First-principles data

| Crystal | Symmetry | Method | Result |
|---|---|---|---|
| BaLi4Se3 | Cmcm, No. 63 | MACE-MPA-0 (machine-learned potential) | unit cell volume (Z = 4) 707.4 Å³ |
| SrCa2O3 | Immm, No. 71 | r²SCAN | volume of the unit cell (Z = 2) 189.7 Å³ |
| Y2S3 | Fddd, No. 70 | r²SCAN | unit cell volume 2082 Å³; number of atoms in the cell 80; volume per atom 26.03 Å³ |
| ThTiSi3 | P63/mmc, No. 194 | r²SCAN | volume of the conventional unit cell 185.9 Å³; number of formula units Z 2; volume per atom 18.59 Å³ |
| WS3 | P-421m | LDA | volume of the unit cell 393.4 Å³; number of atoms in the cell 16; volume per atom 24.59 Å³ |
| Sr2Pd3AuAs4 | P-4m2, No. 115 | r²SCAN | cell volume V 204.2 Å³; number of atoms in the cell 10; volume per atom 20.42 Å³ |
| wurtzite ZnO | P63mc | PBE | volume of the unit cell (Z = 2) 49.61 Å³ |
| NpRh2Ge2 | I4/mmm, No. 139 | HSE06 | unit cell volume (10 atoms) 178.7 Å³; volume per atom 17.87 Å³ |